ZrZnSr2S5 (Cmc21, #36) by DFT-r2SCAN => electron effective mass 0.63 m_e
FeLiRb2Cl6 (Fm-3m, #225) by r2SCAN+U => electron effective mass 11.00 m_e